First-principles data

| formula | space group | theory | theoretical least direct gap [eV] |
|---|---|---|---|
| monoclinic Rb3LiV2Cl9 | C2/m | HSE | 0.53 |